{"formula": "orthorhombic PuPaKS4", "sg": "Imma, orthorhombic", "xc": "r2SCAN+rVV10", "unit-cell volume [Å³]": 852.9, "number of atoms in the cell": 28}
{"formula": "MgSnSb2", "sg": "I-42d", "xc": "HSE06", "unit cell volume (Z = 4) [Å³]": 554.2}
{"formula": "monoclinic sodium tetratitanate", "sg": "C2/m, monoclinic", "xc": "r2SCAN", "unit cell volume [Å³]": 348.6, "number of formula units Z": 2, "volume per atom [Å³]": 11.62}
{"formula": "orthorhombic In5Ni", "sg": "Pmma, orthorhombic", "xc": "WC", "cell volume [Å³]": 264.6, "number of atoms in the cell": 12}
{"formula": "tetragonal VZrF6", "sg": "I4/mmm, tetragonal", "xc": "MACE-MPA-0 (machine-learned potential)", "unit cell volume (Z = 2) [Å³]": 283.0}
{"formula": "GaAl3N4", "sg": "Pm", "xc": "PBE0", "volume of the unit cell [Å³]": 84.96, "number of formula units Z": 1, "volume per atom [Å³]": 10.62}
{"formula": "hexagonal In3NiPt2La3", "sg": "P-62m, hexagonal", "xc": "PET-OMat-S (machine-learned potential)", "unit cell volume (Z = 1) [Å³]": 214.2}
{"formula": "orthorhombic GaInAsSb", "sg": "Pmn21, orthorhombic", "xc": "optB88-vdW", "unit cell volume [Å³]": 240.8, "number of formula units Z": 2, "volume per atom [Å³]": 30.10}
{"formula": "HfSn2Se6", "sg": "C2/m", "xc": "PBE+D3(BJ)", "conventional cell volume [Å³]": 456.0, "number of formula units Z": 2}
{"formula": "SnGe3O8", "sg": "Immm", "xc": "rigid-ion Morse (force field)", "unit cell volume [Å³]": 240.8, "number of atoms in the cell": 24}
{"formula": "tetragonal BiAgOSe", "sg": "P4/nmm, tetragonal", "xc": "r2SCAN", "volume of the unit cell (8 atoms) [Å³]": 152.6}
{"formula": "monoclinic Ti2GaTe4", "sg": "C2/m, monoclinic", "xc": "r2SCAN+rVV10", "unit-cell volume (14 atoms) [Å³]": 377.3, "volume per atom [Å³]": 26.95}
{"formula": "KRbLaBiSe4", "sg": "P2/m", "xc": "PET-MAD-S 1.6 (machine-learned potential)", "conventional cell volume [Å³]": 260.0, "number of formula units Z": 1, "volume per atom [Å³]": 32.49}
{"formula": "trigonal ZnHgMgS3", "sg": "P3m1, trigonal", "xc": "LDA", "cell volume V (6 atoms) [Å³]": 129.4}
{"formula": "Fe2P-type Pt2Ge", "xc": "HISS", "unit cell volume [Å³]": 135.9, "number of atoms in the cell": 9}
{"formula": "orthorhombic Al5Ta3", "sg": "Pmmm, orthorhombic", "xc": "MACE-MPA-0 (machine-learned potential)", "cell volume V [Å³]": 130.0, "number of formula units Z": 1}